Calculations on LiPd$_{2}$FeO$_{4}$ (C2/m) with PBEsol (remark: another spin order may be lower) yield a magnetic moment per formula unit of 2.22 μB. With r2SCAN, we obtain for Ca$_{4}$Ni$_{2}$CuC$_{5}$ (C2/m) a magnetic moment per formula unit of 0.00 μB. Calculations on MgMn$_{4}$O$_{8}$ (P$\bar{1}$) with HSE06 yield a magnetic moment per formula unit of 0.00 μB. Calculations on MgFe$_{47}$Ge$_{16}$ (I4/mmm) with r2SCAN yield a magnetic moment per formula unit of 122.66 μB. Calculations on Cu2As3P (P-1) with r2SCAN yield a magnetic moment per formula unit of 0.00 μB. With r²SCAN+rVV10, we obtain for Ba$_{5}$Te$_{4}$I$_{4}$Cl$_{2}$ (P4/n) a magnetic moment per formula unit of 0.00 μB. Calculations on Au$_{2}$Sn$_{2}$O$_{3}$ (P$\bar{1}$) with r²SCAN+rVV10 yield a magnetic moment per formula unit of 0.00 μB. With HSEsol, we obtain for CsAuTe (I4/mmm) a magnetic moment per formula unit of 0.00 μB. Calculations on RbZr$_{2}$N$_{3}$ (I4/mmm) with PBE yield a magnetic moment per formula unit of 0.00 μB. With r2SCAN, we obtain for Hf$_{7}$Si (Pca2$_{1}$) a magnetic moment per formula unit of 0.00 μB. With r2SCAN, we obtain for Fe$_{7}$Pd$_{6}$ (Pbam) a magnetic moment per formula unit of 22.28 μB. With PBEsol, we obtain for Ag$_{3}$TiS$_{4}$ (P$\bar{4}$3m) a magnetic moment per formula unit of 0.00 μB.